With r²SCAN, we obtain for LiAgGa₂ [Fm3̄m] a cell volume V of 256.8 Å³ and a number of formula units Z of 4.

Calculations on AlIn3BP5 [Cm] with vdW-DF-C09 yield a cell volume V (20 atoms) of 429.2 Å³.

With HSEsol, we obtain for half-Heusler MgNiSb a cell volume V (Z = 4) of 212.9 Å³.

With GGA-PBEsol, we obtain for MgCdSTe [P3m1] a cell volume V (4 atoms) of 114.1 Å³.

With GGA-PBE, we obtain for CuZnNI [R3m] a cell volume V (hexagonal axes, Z = 3) of 216.1 Å³.

With vdW-DF3-opt2, we obtain for In₂AlP₃ [Imm2] a cell volume V of 287.6 Å³, a number of formula units Z of 2 and a volume per atom of 23.97 Å³.

With r²SCAN+rVV10, we obtain for KInSe₂ [I4̄2d] a cell volume V of 504.6 Å³ and a number of formula units Z of 4.

Calculations on Zr₂AlN [P6₃/mmc] with GGA-PBEsol yield a cell volume V (8 atoms) of 128.6 Å³ and a volume per atom of 16.07 Å³.

Calculations on Cs₂Li₂RhO₄ [Immm] with SevenNet-l3i5 (machine-learned potential) yield a cell volume V of 304.3 Å³, a number of formula units Z of 2 and a volume per atom of 16.91 Å³.

With r²SCAN, we obtain for Hg₄Si₃GeS₄ [Cm] a cell volume V (24 atoms) of 578.6 Å³.

With rev-vdW-DF2, we obtain for Ge₄AsS₂Cl [Pm] a cell volume V (Z = 1) of 177.7 Å³ and a volume per atom of 22.22 Å³.

With PET-OMat-S (machine-learned potential), we obtain for TiPtRu₂ [P4/mmm] a cell volume V of 58.13 Å³ and a number of formula units Z of 1.

With PET-OMat-S (machine-learned potential), we obtain for Nb₃AsP₂ [Fdd2] a cell volume V of 803.3 Å³ and a number of atoms in the cell of 48.

Calculations on MgZnSn₂P₃Sb [P1] with SevenNet-0 (machine-learned potential) yield a cell volume V of 211.0 Å³, a number of atoms in the cell of 8 and a volume per atom of 26.38 Å³.

With r²SCAN, we obtain for sodium molybdate [Fddd] a cell volume V of 835.5 Å³ and a number of formula units Z of 8.

Calculations on Pt₄Ge [Cmmm] with r²SCAN yield a cell volume V (Z = 2) of 161.0 Å³ and a volume per atom of 16.10 Å³.

With r²SCAN+rVV10, we obtain for Ba₄SbI₅ [Immm] a cell volume V (20 atoms) of 955.8 Å³ and a volume per atom of 47.79 Å³.

With PBE0, we obtain for indium(III) bromide [C2/m] a cell volume V of 586.1 Å³ and a number of formula units Z of 4.

With r²SCAN, we obtain for tantala [Pmmn] a cell volume V of 193.5 Å³, a number of atoms in the cell of 14 and a volume per atom of 13.82 Å³.

Calculations on Ag₂ZrWO₆ [R3] with HSE06 yield a cell volume V (hexagonal axes) of 418.8 Å³, a number of formula units Z of 3 and a volume per atom of 13.96 Å³.

Calculations on Hf₃RhCu₂ [Cmmm] with r²SCAN yield a cell volume V of 202.3 Å³ and a number of formula units Z of 2.

Calculations on TiSi₄C₅ [Imm2] with MACE-MPA-0 (machine-learned potential) yield a cell volume V (Z = 2) of 222.4 Å³ and a volume per atom of 11.12 Å³.

Calculations on CuGaSeTe [P3̄m1] with LDA yield a cell volume V (8 atoms) of 192.6 Å³.

With r²SCAN, we obtain for cementite-type Pd₃P a cell volume V of 235.2 Å³, a number of formula units Z of 4 and a volume per atom of 14.70 Å³.

With r²SCAN, we obtain for CrNp₂S₆ [P2₁/c] a cell volume V of 364.3 Å³ and a number of atoms in the cell of 18.

With r²SCAN, we obtain for Ag₂AsO₄ [Fddd] a cell volume V of 757.7 Å³, a number of atoms in the cell of 56 and a volume per atom of 13.53 Å³.

With LAK, we obtain for RuNi2Si6 [P-3m1] a cell volume V of 124.5 Å³ and a number of atoms in the cell of 9.

With r²SCAN, we obtain for Ti₅N₄ [I4/m] a cell volume V of 188.8 Å³ and a number of atoms in the cell of 18.

With r²SCAN, we obtain for manganese phosphide [P6₃/mmc] a cell volume V (Z = 2) of 56.36 Å³.

With GGA-PBE, we obtain for LiKBr₂ [P4/mmm] a cell volume V of 329.4 Å³, a number of formula units Z of 3 and a volume per atom of 27.45 Å³.

With GGA-PBE, we obtain for aluminum a cell volume V (4 atoms) of 65.86 Å³.

Calculations on W₆PtGa [Pm3̄] with r²SCAN yield a cell volume V of 124.1 Å³, a number of formula units Z of 1 and a volume per atom of 15.51 Å³.